| compound | functional | remark | electron barrier [eV] | hole barrier [eV] |
|---|---|---|---|---|
| cubic Ar (111) contacted by hexagonal Zn (0001) | r2SCAN+rVV10 with HSE06 band edges | this method failed a lab check: a barrier's change between two metals on one substrate | 3.65 | 6.76 |
| tetragonal InGaAs₂ (112) [zincblende (110)] contacted by cubic RhSi (110) | r2SCAN+rVV10 with HSE06 band edges | this method failed a lab check: a barrier's change between two metals on one substrate | 0.07 | 0.49 |